Simulation summary

| compound | symmetry | theory | result |
|---|---|---|---|
| rhombohedral GeHf₂Mn₃ | R3̄m | r²SCAN | magnetic moment at the Hf site -0.32 μB |
| tetragonal Au₂BaMg₄ | P4₂/mnm | r²SCAN | first-neighbor distance r(Mg–Au) 2.84 Å; first-neighbor distance r(Ba–Au) 3.41 Å |